- Cs₂CdTcCl₆ (Fm3̄m): DFT (r2SCAN) unit cell volume (40 atoms) 1171 Å³
- VRu7 (P-6m2): DFT-PBEsol volume of the unit cell 106.1 Å³, number of atoms in the cell 8
- W2CoNi2Si4 (P3m1): DFT-PBEsol unit cell volume 124.2 Å³, number of formula units Z 1
- PNF₂ (Cmc2₁): r²SCAN+rVV10 volume of the unit cell (16 atoms) 210.4 Å³
- TaAsO₅ (Pnma): DFT-PBE unit cell volume 456.7 Å³, number of formula units Z 4, volume per atom 16.31 Å³
- Ca2Cu2Ga (Immm): DFT (LDA) unit-cell volume (Z = 2) 190.8 Å³
- Ti3MoSe8 (P-3m1): r²SCAN+rVV10 conventional cell volume 259.7 Å³, number of formula units Z 1, volume per atom 21.64 Å³
- Co₅Al₂ (R3̄m): SevenNet-0 (machine-learned potential) conventional cell volume (hexagonal axes) 239.8 Å³, number of atoms in the cell 21
- ordered Zr₀.₅Ti₀.₅O₂ (I4₁/a): PET-MAD-S 1.6 (machine-learned potential) volume of the conventional unit cell (24 atoms) 257.6 Å³
- PtGaSi (Cmce): DFT (r2SCAN) unit cell volume (24 atoms) 383.5 Å³, volume per atom 15.98 Å³
- BaGa6 (Cmcm): DFT (r2SCAN) unit cell volume (28 atoms) 615.1 Å³
- HfFe4Pd (F-43m): DFT-PBEsol cell volume V (24 atoms) 308.9 Å³